First-principles data

DD-RSH-CAM predicts that Va_La in La₂Ag₂O₂TeSe [P4mm, no. 99] (site 1a at 0 0 0.36) (remark: further charges may be stable) has a transition level above valence band (+1/-2) of 0.14 eV, a transition level below conduction band (+1/-2) of 2.22 eV, a transition level above valence band (-2/-3) of 0.22 eV and a transition level below conduction band (-2/-3) of 2.14 eV.
DD-RSH-CAM gives Hᵢ in Ga₂AlN₃ [Imm2, no. 44] a transition level above valence band (+1/-1) of 3.32 eV and a transition level below conduction band (+1/-1) of 1.01 eV.
DD-RSH-CAM gives Sb_Te in rhombohedral Sb₂Te₃ (site 6c at 0 0 0.21) a transition level above valence band (0/-1) of 0.00 eV and a transition level below conduction band (0/-1) of 0.30 eV.
DFT-HSE06 predicts that Ca_Ba in BaCaGa₄O₈ [Imm2, no. 44] has a transition level above valence band (+1/0) of 0.87 eV and a transition level below conduction band (+1/0) of 4.05 eV.
r2SCAN with HSE06 band edges gives Va_Zr in orthorhombic SrZrO₃ [Pnma, no. 62] a transition level above valence band (+4/+3) of 1.26 eV, a transition level below conduction band (+4/+3) of 4.05 eV, a transition level above valence band (0/-4) of 1.67 eV and a transition level below conduction band (0/-4) of 3.64 eV.
r2SCAN+rVV10 with HSE06 band edges gives Va_Ag in Ag₂Al₂TeSe₃ [C2, no. 5] a transition level above valence band (0/-1) of 0.09 eV and a transition level below conduction band (0/-1) of 2.10 eV.
DFT-HSE06 predicts that Mg_In-Mg_In in cubic In₂O₃ (remark: the host may rearrange around Mg_In–Mg_In(+1)) has a transition level above valence band (+1/0) of 0.46 eV and a transition level below conduction band (+1/0) of 2.14 eV.
DFT-HSE06 gives K_Ba in BaTb₂S₄ [Pnma, no. 62] (remark: 4f levels left out) a transition level above valence band (+1/-1) of 0.31 eV and a transition level below conduction band (+1/-1) of 2.26 eV.